| Formula | Space group | Theory | E_f [eV atom⁻¹] |
|---|---|---|---|
| CuLa3GeSe7 | P63 | vdW-DF-cx | -1.4 |